## cubic Rh₃H₈ (space group No. 221)
DFT-r2SCAN results
field gradient Vzz (Rh): 2.28 ×10²¹ V/m²
field gradient's asymmetry (Rh): 0.00
field gradient Vzz (H): -0.38 ×10²¹ V/m²
field gradient's asymmetry (H): 0.00
quadrupole coupling size (H): 0.027 MHz
highest NQR line (H): 0.020 MHz